Computed values

## Mg4SiS6 (space group Cc)
r2SCAN results
largest Pockels coefficient: 0.78 pm/V
largest n3r: 6.90 pm/V
largest n3r over the permittivity along the field: 0.83 pm/V

## In3PO4 (space group P63)
r2SCAN results
largest Pockels coefficient: 6.62 pm/V
largest n3r: 133 pm/V
largest n3r over the permittivity along the field: 6.80 pm/V

## CdZn3O4 (space group Pmn21)
r2SCAN results
largest Pockels coefficient: 5.56 pm/V
largest n3r: 62.0 pm/V
largest n3r over the permittivity along the field: 5.87 pm/V

## trigonal Ca(SCN)₂·4H₂O (space group P3₂21)
r2SCAN and r2SCAN+rVV10 results
largest Pockels coefficient: 0.95 pm/V
largest n3r: 4.18 pm/V
largest n3r over the permittivity along the field: 0.86 pm/V

## Zn5Te4S (space group Imm2)
r2SCAN and r2SCAN+rVV10 results
largest Pockels coefficient: 3.75 pm/V
largest n3r: 76.8 pm/V
largest n3r over the permittivity along the field: 7.50 pm/V

## rhombohedral SrCa₂WO₆ (space group R3)
r2SCAN results
largest Pockels coefficient: 5.37 pm/V
largest n3r: 38.3 pm/V
largest n3r over the permittivity along the field: 2.41 pm/V

## Zn3BeS4 (space group I-42m)
r2SCAN results
largest Pockels coefficient: 1.48 pm/V
largest n3r: 18.2 pm/V
largest n3r over the permittivity along the field: 2.19 pm/V

## orthorhombic Ag₂O₃ (space group Fdd2)
r2SCAN results
largest Pockels coefficient: 4.27 pm/V
largest n3r: 113 pm/V
largest n3r over the permittivity along the field: 11.4 pm/V

## wurtzite GaP (space group P6₃mc)
r2SCAN results
largest Pockels coefficient: 1.89 pm/V
largest n3r: 54.9 pm/V
largest n3r over the permittivity along the field: 4.74 pm/V

## weberite-type Dy₃TaO₇ (space group C222₁)
r2SCAN results
largest Pockels coefficient: 0.70 pm/V
largest n3r: 6.00 pm/V
largest n3r over the permittivity along the field: 0.27 pm/V

## monoclinic CsLaP₄O₁₂ (space group P2₁)
r2SCAN results
largest Pockels coefficient: 1.86 pm/V
largest n3r: 7.02 pm/V
largest n3r over the permittivity along the field: 0.94 pm/V

## Zn2GeS4 (space group I-42m)
r2SCAN results
largest Pockels coefficient: 3.39 pm/V
largest n3r: 43.1 pm/V
largest n3r over the permittivity along the field: 5.22 pm/V

## LiNbO3-type MgTiO3 (space group R3c)
r2SCAN results
largest Pockels coefficient: 20.3 pm/V
largest n3r: 185 pm/V
largest n3r over the permittivity along the field: 10.9 pm/V

## monoclinic LuP₃O₉ (space group Cc)
r2SCAN results
largest Pockels coefficient: 0.89 pm/V
largest n3r: 3.45 pm/V
largest n3r over the permittivity along the field: 0.61 pm/V

## orthorhombic BaMgF₄ (space group Cmc2₁)
r2SCAN results
largest Pockels coefficient: 0.98 pm/V
largest n3r: 3.24 pm/V
largest n3r over the permittivity along the field: 0.37 pm/V

## trigonal MgZnO₂ (space group P3m1)
r2SCAN results
largest Pockels coefficient: 1.78 pm/V
largest n3r: 12.5 pm/V
largest n3r over the permittivity along the field: 1.19 pm/V